Computed values

1. ZnInAlSnN4 (Pc): r²SCAN calculated band gap 1.29 eV
2. MnFe3S4 (P-43m): HSE06 calculated band gap 2.41 eV
3. TlSb(SO4)2 (P-3, No. 147): HSE06 calculated band gap 5.28 eV
4. Ni5Cu (P4/mmm): GGA-PBEsol calculated band gap 0.00 eV
5. 2H-AuAlO2 (P63/mmc, No. 194): LDA calculated band gap 0.80 eV
6. SrSiO3 (strontium metasilicate) (P212121, No. 19): HSE06 calculated band gap 6.57 eV
7. LiGaSiO4 (Pna21, No. 33): HSE06 calculated band gap 6.22 eV
8. MnFe8Ni3 (Pmmm), at 2.5 GPa: HSE03 calculated band gap 0.00 eV
9. Sc3S2 (R-3m, No. 166): HSE06 calculated band gap 0.00 eV
10. TlMnScSe3 (Cmcm, No. 63): HSE06 calculated band gap 2.12 eV
11. Li2CrUS4 (P2/m, No. 10): HSE06 calculated band gap 1.06 eV
12. CsMg4SbP2 (P4/mmm): HSE06 calculated band gap 1.62 eV
13. La6IrO12 (R-3, No. 148): revPBE0 (remark: doubtful: the run may have ended in a false, metastable or unconverged electronic or spin state) calculated band gap 2.17 eV
14. MgHfN2 (I41/amd): DD-r2SCANH with spin-orbit coupling calculated band gap 1.95 eV
15. ordered Ba0.5Ca0.5AuAs0.75P0.25 (Cm, No. 8), 3 GPa: HISS calculated band gap 0.00 eV
16. Zr2NbC2N (P-3m1): LDA (VWN) calculated band gap 0.00 eV
17. Sr4Hf1.429Ti1.571O10 (I4/mmm, No. 139), statistically disordered mixed crystal: HSE06 calculated band gap 3.95 eV
18. In7As2Sb5 (R3m): optB86b-vdW calculated band gap 0.00 eV
19. CsAgFeF6 (Pnma, No. 62): HSE06 calculated band gap 2.48 eV
20. HfCr6Ga6 (Imm2, No. 44): HSE06 calculated band gap 0.00 eV
21. ZrIr2Zn (P4/mmm): r²SCAN calculated band gap 0.00 eV
22. Ta3Br7 (Cmce, No. 64): r2SCAN+rVV10 calculated band gap 1.34 eV
23. Sr2SnS3 (C2/c, No. 15), (100) slab, t_film = 12.6 Å: HISS calculated band gap 1.92 eV
24. ErPO4 (I41/amd): HSE06 (remark: 4f levels left out) calculated band gap 8.09 eV